Simulation summary

## Sc8C2O(110) surface (C2/m), thickness t = 11.2 Å
DFT (r2SCAN) results
vacuum work function: 3.03 eV

## PdCu8, (100) film, ≈12-Å-thick layer, film plane {110} in the underlying cubic frame, outermost Cu exchanged for Ag
hybrid DFT (HSE06) results
vacuum work function: 4.07 eV

## Ag3BiTe4(111) surface (C2/m)
r2SCAN+rVV10 results
vacuum work function: 4.59 eV

## Nb2CP MAX phase(0001) surface, terminated by a half-occupied layer of P, with Nb beneath
DFT (r2SCAN) results
vacuum work function: 5.52 eV

## Ti5Mo(110) surface (P-1), thickness t = 10.5 Å
mTASK results
vacuum work function: 3.31 eV

## tetragonal V2O(PO4), (101) surface plane, terminated by a half-occupied layer of V, with O beneath
DFT (r2SCAN) results
vacuum work function: 3.34 eV

## AgIn2AsSe2(100) surface (I-4m2), thickness t = 8.5 Å
GAM results
vacuum work function: 4.66 eV

## LaNi4As2 (P42/mnm), (100) surface
DFT (r2SCAN) results
vacuum work function: 4.27 eV

## AlCr2O5(023) surface (Cmcm)
DFT (r2SCAN) results
vacuum work function: 5.33 eV

## IrTe5(010) surface (C2/m), thickness t = 8.1 Å
DFT (PBEsol) results
vacuum work function: 4.77 eV

## Zr3NiRhPdAl3 (P-6), (10-10) surface, ending in half a plane of Al over ZrNiAl, Al and Rh
DFT (r2SCAN) results
vacuum work function: 4.23 eV

## PdPt2F9(101) surface (C2), PtF2-terminated, with F beneath
DFT (r2SCAN) results
vacuum work function: 7.37 eV

## Ca4Pd2N (I4/mmm), (100) surface, 11.7 Å film
hybrid DFT (HSE06) results
vacuum work function: 2.66 eV

## HfRhSn(30-32) surface (P-62m)
DFT (r2SCAN) results
vacuum work function: 4.21 eV

## Pt2NiAg(11-20) surface (R-3m), thickness t = 4.1 Å
hybrid DFT (HSE06) results
vacuum work function: 4.46 eV

## ordered Hf0.5Zr0.5Al3(114) surface (I4/mmm)
DFT (r2SCAN) results
vacuum work function: 4.06 eV

## EuCdSn (P63mc), (10-10) surface, 16.9 Å film
HISS results
vacuum work function: 4.57 eV

## WRh(110) surface (P4/mmm), thickness t = 7.7 Å
MS-PBEl results
vacuum work function: 4.58 eV

## Mn3GaN(110) surface (Pm-3m), MnGaN-terminated, with 2 Mn beneath
DFT (r2SCAN) results
vacuum work function: 4.23 eV

## α-Fe(321) surface
DFT (r2SCAN) results
vacuum work function: 4.27 eV
expt.: Fe (bcc, Im-3m): work function 4.7 eV (photoelectric)

## Ta2Nb2C3(201) surface (C2/m)
DFT (r2SCAN) results
vacuum work function: 3.48 eV

## Lu2In (P63/mmc), (10-10) surface
DFT (r2SCAN) results
vacuum work function: 3.61 eV

## NbNi2Ir (Cmcm), (041) surface, no spin
DFT (r2SCAN) results
vacuum work function: 4.84 eV

## SrCoRuGe2(100) surface (I-4m2), thickness t = 6.2 Å
DFT (r2SCAN) results
vacuum work function: 3.89 eV

## LaSiI(0001) surface (P-3m1)
DFT (r2SCAN) results
vacuum work function: 4.44 eV

## Zr2Se3Te (C2/m), sheet, 1 layer
rVV10 results
vacuum work function: 5.15 eV

## YMn2Si2(101) surface (I4/mmm), Y-terminated, with Mn beneath
DFT (r2SCAN) results
vacuum work function: 2.96 eV

## CaZn3Al(100) surface (I4mm), thickness t = 8.3 Å
r2SCAN+D3(BJ) results
vacuum work function: 3.86 eV

## Nb2Co (I4/mcm), (310) surface, no spin
DFT (r2SCAN) results
vacuum work function: 4.03 eV

## NiPd5P(112) surface (P4/mmm)
DFT (r2SCAN) results
vacuum work function: 4.87 eV

## V2CrMnSi(11-20) surface (R3m)
DFT (r2SCAN) results
vacuum work function: 4.52 eV

## Mn3RhN antiperovskite(100) surface, MnRh-terminated, with Mn2N beneath
DFT (r2SCAN) results
vacuum work function: 4.45 eV